Calculated properties

Within MACE-MPA-0 (machine-learned potential), BiSb$_3$PO$_4$Cl (Cm) is found to have a unit cell volume (Z = 2) of 386.2 Å³.

Within PET-OMAD-S (machine-learned potential), ScBe$_5$ (P6/mmm) is found to have a unit cell volume (6 atoms) of 61.51 Å³.